DFT results

r2SCAN predicts that LiPdH (No. 25) has a cell volume V (6 atoms) of 59.46 Å³ and a volume per atom of 9.910 Å³.